Measured properties

Cd (P63/mmc, A3) | lab-measured | Sommerfeld coefficient 0.69 mJ/(mol K²)
CePtSi3 (I4mm, BaNiSn3 type) | lab-measured | Sommerfeld coefficient 29 mJ/(mol K²)
UAl2 (annealed) | lab-measured | Sommerfeld coefficient 142.29 mJ/(mol K²)
YbFe4Sb12 (Im-3, polycrystal, filled skutterudite, fit between 5 and 15 K, rises at lower temperature) | lab-measured | Sommerfeld coefficient 75 mJ/(mol K²)